Computed values

Q: What does r2SCAN+rVV10 give for Cd3ClF5 in P2/m, monoclinic?
A: The unit cell volume is 261.9 Å³ and the number of atoms in the cell is 18.

Task: estimate the HSE06+D3 result for HfSnPtSe6 in R3.
Answer: unit cell volume (hexagonal axes, 27 atoms) 679.7 Å³

Q: What does DFT (PBEsol) give for Mn3Co3GaGe in P4mm, tetragonal?
A: The unit cell volume (Z = 1) is 92.18 Å³ and the volume per atom is 11.52 Å³.

Q: What does PBE+U give for YGeVO5 in P-1, triclinic?
A: The unit cell volume is 197.4 Å³ and the number of formula units Z is 2.

Task: estimate the r2SCAN+rVV10 result for LaGaSc2O6 in R3.
Answer: unit cell volume (hexagonal axes) 357.2 Å³, number of atoms in the cell 30 and volume per atom 11.91 Å³

Task: estimate the r2SCAN meta-GGA result for Mn2CoGa2 in I4/mmm, tetragonal.
Answer: unit cell volume (10 atoms) 132.7 Å³

Q: What does r2SCAN meta-GGA give for NaCr2O3 in P-3m1, trigonal?
A: The unit cell volume is 61.74 Å³ and the number of formula units Z is 1.

Q: What does r2SCAN+U give for RuW12Mo11O48 in Cmmm, orthorhombic?
A: The unit cell volume (144 atoms) is 1689 Å³.

Task: estimate the HSE06 hybrid DFT result for Sr2BiTaO6 in R3, rhombohedral.
Answer: unit cell volume (hexagonal axes, Z = 3) 456.3 Å³

Task: estimate the r2SCAN meta-GGA result for LaCoIr in Imma, orthorhombic.
Answer: unit cell volume 209.1 Å³ and number of atoms in the cell 12

Task: estimate the r2SCAN+rVV10 result for Cs2KGaF6 in R-3m, rhombohedral.
Answer: unit cell volume (hexagonal axes, Z = 6) 1123 Å³

Task: estimate the r2SCAN+rVV10 result for EuGeS3 in P-1, triclinic.
Answer: unit cell volume 736.2 Å³ and number of formula units Z 6